Computed values

Crystal; Space group; Theory; Remark; Result; measured
Rh2Rb5O6; C2/c, #15; r2SCAN; -; "energy above hull 9 meV/atom; cohesive energy 3.67 eV/atom; density 4.34 g/cm³"; -
RhLi4O4; P-1, #2; r2SCAN; -; "energy above hull 0.0 meV/atom; cohesive energy 4.29 eV/atom; density 3.54 g/cm³"; -
NpMg3N4; I4/mmm, #139; r2SCAN; -; "energy above hull 0.0 meV/atom; cohesive energy 4.83 eV/atom; density 6.77 g/cm³; formation energy with spin-orbit coupling -1.272 eV/atom"; -
CrZnNaCl6; P-31c, #163; r²SCAN+U; -; "energy above hull 21 meV/atom; density 2.87 g/cm³"; -
C2H6AuO2PS2; P-1; r²SCAN+rVV10; -; "energy above hull 133 meV/atom; cohesive energy 3.96 eV/atom; density 3.30 g/cm³; formation energy with spin-orbit coupling -0.479 eV/atom"; -
InMgRbCl6; P312, #149; r²SCAN+rVV10; -; "energy above hull 12 meV/atom; cohesive energy 3.39 eV/atom; density 2.74 g/cm³"; -
Tl2MnPdBr6; C2/m; r²SCAN+U+rVV10; -; "energy above hull 27 meV/atom; density 6.15 g/cm³; formation energy with spin-orbit coupling -0.829 eV/atom"; -
Rb2Cd3(SO4)3(OH)2·2H2O; Cmc2_1, #36; r2SCAN; -; "energy above hull 12 meV/atom; cohesive energy 3.93 eV/atom; density 3.75 g/cm³"; -
Na2LiBO3; C2; r2SCAN; -; "energy above hull 30 meV/atom; cohesive energy 4.85 eV/atom; density 2.50 g/cm³"; -
PaNa4F10; P4/m, #83; r2SCAN; -; "energy above hull 20 meV/atom; cohesive energy 4.56 eV/atom; density 4.25 g/cm³; formation energy with spin-orbit coupling -3.273 eV/atom"; -
PdYbF6; R-3, #148; r2SCAN; -; "energy above hull 84 meV/atom; cohesive energy 4.14 eV/atom; density 5.53 g/cm³; formation energy with spin-orbit coupling -2.736 eV/atom"; -
AgSe; P-1, #2; r2SCAN; -; "energy above hull 51 meV/atom; cohesive energy 2.76 eV/atom; density 6.65 g/cm³"; -
CsLaCoO4; P21/m; r²SCAN+U; -; "energy above hull 79 meV/atom; density 4.74 g/cm³"; -
C10H12N2O8S2; P-1, #2; r²SCAN+rVV10; -; "energy above hull 291 meV/atom; cohesive energy 4.66 eV/atom; density 1.72 g/cm³"; -
Fe3OF5; Cmmm; r²SCAN+U; -; "energy above hull 26 meV/atom; density 4.35 g/cm³"; -
UHgBr6; P-1, #2; r²SCAN+U; -; "energy above hull 49 meV/atom; density 5.60 g/cm³"; -
Er4Si2O7S3; I4_1/amd, #141; r2SCAN; 4f levels left out; "energy above hull 4 meV/atom; density 6.88 g/cm³"; density = 6.813 g/cm³ (tetragonal, from X-ray lattice parameters)
Bi3AgS5; C2/m, #12; r2SCAN; -; "energy above hull 0.0 meV/atom; cohesive energy 3.10 eV/atom; density 6.60 g/cm³; formation energy with spin-orbit coupling -0.277 eV/atom"; density = 6.8 g/cm³ (pavonite, calculated from X-ray cell), formation enthalpy = -0.3724 eV/atom (298 K, EMF)
HfPbTl2S4; C2/c, #15; r²SCAN+rVV10; -; "energy above hull 0.0 meV/atom; cohesive energy 4.41 eV/atom; density 7.59 g/cm³; formation energy with spin-orbit coupling -0.987 eV/atom"; -
CuCoF5; C2/c; r²SCAN+U; -; "energy above hull 22 meV/atom; density 4.15 g/cm³"; -
PaAc2Rb2Se6; C2/m, #12; r²SCAN+rVV10; -; "energy above hull 57 meV/atom; cohesive energy 4.89 eV/atom; density 5.38 g/cm³; formation energy with spin-orbit coupling -1.937 eV/atom"; -
PaK2F7; C2/c, #15; r2SCAN; -; "energy above hull 0.0 meV/atom; cohesive energy 5.19 eV/atom; density 4.81 g/cm³; formation energy with spin-orbit coupling -3.779 eV/atom"; -
K3SeF7; P4/mbm, #127; r2SCAN; -; "energy above hull 35 meV/atom; cohesive energy 3.48 eV/atom; density 3.04 g/cm³"; -
Ag5PO4F2; Amm2, #38; r2SCAN; -; "energy above hull 22 meV/atom; cohesive energy 3.76 eV/atom; density 6.71 g/cm³"; -